{"formula": "Sc4TaCd5", "sg": "P4/mmm", "xc": "r2SCAN meta-GGA", "stiffness matrix element C33 [GPa]": 98.74, "stiffness matrix element C44 [GPa]": 71.54, "ν (Hill average)": 0.331}
{"formula": "In0.5Ga0.5Se", "sg": "P63/mmc", "case": "random alloy", "xc": "r²SCAN+rVV10", "heat of mixing [meV/atom]": 13.9, "regular-solution coefficient of the mixing energy [eV per shared site]": 0.111, "density ρ [g cm⁻³]": 5.25, "relative excess volume V^E/V_Vegard [%]": 0.3}
{"formula": "Nb2MnFe", "sg": "Fm-3m, cubic", "xc": "r2SCAN meta-GGA", "single-crystal elastic constant C11 [GPa]": 334, "single-crystal elastic constant C12 [GPa]": 146, "single-crystal elastic constant C44 [GPa]": 66.9}
{"formula": "Hf2Ti2CN3", "sg": "P-3m1", "xc": "SevenNet-0 (machine-learned potential)", "stiffness matrix element C44 [GPa]": 109.0, "ν (Hill average)": 0.324, "longitudinal acoustic velocity (polycrystalline average) [km/s]": 6.816, "aggregate shear-wave velocity VS [km/s]": 3.474, "elastic Debye temperature θD [K]": 521.6}
{"formula": "Ag3SeO3F3", "sg": "R3, rhombohedral", "xc": "HSE06 + SOC", "undoped thermopower at 600 K with ∇T along a [μV K⁻¹]": -640, "undoped thermopower at 900 K with ∇T along a [μV K⁻¹]": -451, "Seebeck coefficient Sc of the undoped material at 600 K [μV K⁻¹]": -789, "Seebeck coefficient Sc of the undoped material at 900 K [μV K⁻¹]": -534}
{"formula": "Pnma NaMgF3(001) deposited on R3c LiTaO3(11-20)", "xc": "r²SCAN+rVV10", "work of separation (WoS) [J/m2]": 2.19, "shortest nearest-neighbor distance across the interface [Å]": 1.99, "interface dipole [eV]": -1.24}
{"formula": "RhAsTe", "sg": "P2_13, cubic", "xc": "r2SCAN meta-GGA", "B/G": 1.53, "longitudinal elastic wave velocity (vl) [km/s]": 5.33, "transverse sound velocity [km/s]": 3.15, "average sound speed v_avg [km/s]": 3.49, "Debye temperature [K]": 383, "minimum lattice thermal conductivity [W/m-K]": 0.88}
{"formula": "Rb2NpBr4F2", "sg": "C2/m, monoclinic", "xc": "r²SCAN+rVV10", "atomic volume [Å³ per atom]": 29.7}